At the r²SCAN+rVV10 shifted to the HSE06 gap level, MnS6Br2 in C2/m, No. 12 shows a refractive index at 589 nm nearly normal to the ab plane of 2.18, a real part of the refractive index at 589 nm with the electric field 4° off the a axis of 2.48 and a refractive index nb at 589 nm of 2.55.
According to r²SCAN+rVV10 shifted to the HSE06 gap, TmSCl in Pmmn, No. 59 has a na(589 nm) of 2.15, a refractive index nb at 589 nm of 2.26 and a refractive index along the c axis at 589 nm of 2.05.
According to r²SCAN+U shifted to the HSE06 gap, Co2Fe3P6TeO24 in P1, No. 1 has a refractive index at 589 nm at 32° to the c axis of 1.93, a real part of the refractive index at 589 nm with the electric field 58° off the a axis of 1.99 and a refractive index at 589 nm at 58° to the c axis of 2.00.
At the r²SCAN shifted to the HSE06 gap level, Na5VO5 in Pbcm, No. 57 shows a na(589 nm) of 1.77, a refractive index nb at 589 nm of 1.79 and a refractive index along the c axis at 589 nm of 1.78.
At the r²SCAN+rVV10 shifted to the HSE06 gap level, C15H22O in P21 shows a refractive index nb at 589 nm of 1.63, a real part of the refractive index at 589 nm with the electric field 26° off the a axis of 1.65 and a refractive index at 589 nm at 19° to the c axis of 1.77.
At the r²SCAN+U+rVV10 shifted to the HSE06 gap level, Cs2MnCl4F2 in I4/mmm, No. 139 shows a refractive index perpendicular to the c axis at 589 nm of 2.11 and a refractive index along the c axis at 589 nm of 1.70.
At the r²SCAN+rVV10 shifted to the HSE06 gap level, C15H10N2O in P-1, No. 2 shows a n(589 nm) nearly ⊥ bc of 1.70, a n(589 nm) at 43° from the b axis of 1.83 and a refractive index at 589 nm at 41° to the c axis of 2.15.
According to r²SCAN+rVV10 shifted to the HSE06 gap, Ba3P4 in Fdd2, No. 43 has a na(589 nm) of 3.95, a refractive index nb at 589 nm of 3.05 and a refractive index along the c axis at 589 nm of 3.01.
According to r²SCAN+U shifted to the HSE06 gap, FeZrTaO6 in P4_2nm, No. 102 has a refractive index perpendicular to the c axis at 589 nm of 2.21 and a refractive index along the c axis at 589 nm of 2.33.
According to r²SCAN+rVV10 shifted to the HSE06 gap, Cs3Na2I5 in Immm has a na(589 nm) of 1.84, a refractive index nb at 589 nm of 1.85 and a refractive index along the c axis at 589 nm of 1.85.
According to r²SCAN+rVV10 shifted to the HSE06 gap, Rb2Ca2USe6 in C2/m, No. 12 has a refractive index at 589 nm nearly normal to the ab plane of 2.34, a real part of the refractive index at 589 nm with the electric field 5° off the a axis of 2.56 and a refractive index nb at 589 nm of 2.60.
According to r²SCAN+rVV10 shifted to the HSE06 gap, C12H7FeNO3S3 in P2_1, No. 4 has a real part of the refractive index at 589 nm with the electric field 12° off the a axis of 0.20, a refractive index nb at 589 nm of 1.74 and a refractive index at 589 nm at 18° to the c axis of 2.34.
According to r²SCAN shifted to the HSE06 gap with spin–orbit coupling, Tl2CdI2Cl2 in I4/mmm has a refractive index perpendicular to the c axis at 589 nm of 2.32 and a refractive index along the c axis at 589 nm of 2.40.
According to r²SCAN+rVV10 shifted to the HSE06 gap, Cs2PuS3 in P2_1/m, No. 11 has a refractive index at 589 nm at 31° to the c axis of 2.24, a real part of the refractive index at 589 nm with the electric field 36° off the a axis of 2.66 and a refractive index nb at 589 nm of 2.78.
According to r²SCAN shifted to the HSE06 gap, Ti2RuPdSb2 in I-42d has a refractive index perpendicular to the c axis at 589 nm of 5.73 and a refractive index along the c axis at 589 nm of 6.11.
According to r²SCAN shifted to the HSE06 gap, Rb3Pb2PaO6 in P-3m1 has a refractive index perpendicular to the c axis at 589 nm of 2.10 and a refractive index along the c axis at 589 nm of 2.05.
According to r²SCAN+rVV10 shifted to the HSE06 gap, C14H18Br2HgN2 in P-1, No. 2 has a refractive index at 589 nm at 31° to the c axis of 1.69, a n(589 nm) at 20° from the b axis of 1.75 and a real part of the refractive index at 589 nm with the electric field 24° off the a axis of 1.97.
At the r²SCAN+rVV10 shifted to the HSE06 gap level, C28H30O2S2 in P-1, No. 2 shows a n(589 nm) at 31° from the b axis of 1.61, a refractive index at 589 nm at 36° to the c axis of 2.04 and a real part of the refractive index at 589 nm with the electric field 54° off the a axis of 2.39.
According to r²SCAN+rVV10 shifted to the HSE06 gap, Ba3TeO4Br2 in Amm2, No. 38 has a na(589 nm) of 1.97, a refractive index nb at 589 nm of 1.96 and a refractive index along the c axis at 589 nm of 1.87.
At the r²SCAN shifted to the HSE06 gap level, SrLaAuS3 in Cmcm, No. 63 shows a na(589 nm) of 2.75, a refractive index nb at 589 nm of 2.67 and a refractive index along the c axis at 589 nm of 2.71.
According to r²SCAN+rVV10 shifted to the HSE06 gap, FrHBr2 in C2/c, No. 15 has a refractive index at 589 nm at 15° to the c axis of 1.59, a real part of the refractive index at 589 nm with the electric field 45° off the a axis of 1.70 and a refractive index nb at 589 nm of 1.73.
At the r²SCAN+rVV10 shifted to the HSE06 gap level, CuMgCl3 in P21/m shows a RI (λ = 589 nm, ⊥ ab plane) of 1.78, a refractive index nb at 589 nm of 1.84 and a na(589 nm) of 1.84.
At the r²SCAN+U shifted to the HSE06 gap level, FeMoF5 in C2/c, No. 15 shows a refractive index at 589 nm at 4° to the c axis of 1.55, a n(589 nm) nearly ⊥ bc of 1.58 and a refractive index nb at 589 nm of 1.59.
According to r²SCAN shifted to the HSE06 gap, Sm(OH)2Cl in Pnma, No. 62 has a na(589 nm) of 1.83, a refractive index nb at 589 nm of 1.84 and a refractive index along the c axis at 589 nm of 1.81.
At the r²SCAN+rVV10 shifted to the HSE06 gap level, C7H11NO4S in P-1, No. 2 shows a n(589 nm) at 36° from the b axis of 1.57, a real part of the refractive index at 589 nm with the electric field 41° off the a axis of 1.80 and a refractive index at 589 nm at 36° to the c axis of 1.84.
At the r²SCAN shifted to the HSE06 gap level, CsRbAt2O6 in Pm, No. 6 shows a refractive index along the c axis at 589 nm of 2.18, a na(589 nm) of 2.29 and a refractive index nb at 589 nm of 2.33.
At the r²SCAN shifted to the HSE06 gap level, Ag2ZnScF7 in Imm2, No. 44 shows a na(589 nm) of 1.59, a refractive index nb at 589 nm of 1.59 and a refractive index along the c axis at 589 nm of 1.58.
According to r²SCAN+rVV10 shifted to the HSE06 gap, Na2CaPuCl8 in P2/m has a refractive index at 589 nm at 44° to the c axis of 1.82, a refractive index nb at 589 nm of 1.87 and a real part of the refractive index at 589 nm with the electric field 45° off the a axis of 1.90.
At the r²SCAN shifted to the HSE06 gap level, RbKPbF6 in P-31c, No. 163 shows a refractive index perpendicular to the c axis at 589 nm of 1.44 and a refractive index along the c axis at 589 nm of 1.42.
At the r²SCAN+U+rVV10 shifted to the HSE06 gap level, Mn2FeI6 in C2/m, No. 12 shows a refractive index at 589 nm at 10° to the c axis of 2.24, a refractive index nb at 589 nm of 2.30 and a n(589 nm) nearly ⊥ bc of 2.35.
At the r²SCAN shifted to the HSE06 gap level, YRuF6 in C2/m, No. 12 shows a real part of the refractive index at 589 nm with the electric field 60° off the a axis of 1.51, a refractive index at 589 nm at 25° to the c axis of 1.52 and a refractive index nb at 589 nm of 1.52.
At the r²SCAN shifted to the HSE06 gap level, RbCoRhSe3 in P2_1/m, No. 11 shows a real part of the refractive index at 589 nm with the electric field 28° off the a axis of 2.76, a refractive index at 589 nm at 55° to the c axis of 3.77 and a n(589 nm) at 14° from the b axis of 3.87.